Computed values

PET-MAD-S 1.6 (machine-learned potential) run on BaLaPd2Sb2 (space group P-3m1) finished: unit cell volume = 165.2 Å³, number of atoms in the cell = 6
EAM (force field) run on AgAl (space group #166) finished: unit cell volume (hexagonal axes) = 200.6 Å³, number of atoms in the cell = 12, volume per atom = 16.72 Å³
GGA-PBEsol run on MgLa2SiO6 (space group #87) finished: unit cell volume = 218.5 Å³, number of atoms in the cell = 20, volume per atom = 10.92 Å³
GGA-PBEsol run on Cd3HgSb4As4 (space group R3m) finished: unit cell volume (hexagonal axes, 36 atoms) = 879.6 Å³
GGA-PBE run on tetragonal NdVO4 finished: unit cell volume (24 atoms) = 356.4 Å³
r2SCAN+rVV10 run on MgHg3Te4 (space group #121) finished: unit cell volume (16 atoms) = 550.1 Å³
vdW-DF-C09 run on In2Te3 (space group #156) finished: unit cell volume (5 atoms) = 182.5 Å³, volume per atom = 36.50 Å³
PBEsol+D3 run on BaAsH (space group P21/m) finished: unit cell volume (6 atoms) = 146.8 Å³
GGA-PBEsol run on Y3Sc2AlN6 (space group #156) finished: unit cell volume (12 atoms) = 147.0 Å³
r²SCAN run on Er2Al3N5 (space group #36) finished: unit cell volume (40 atoms) = 488.4 Å³
mBEEF run on ZrB (space group Pnma) finished: unit cell volume (Z = 4) = 107.2 Å³, volume per atom = 13.40 Å³
B1WC run on cinnabar CdTe finished: unit cell volume (6 atoms) = 180.4 Å³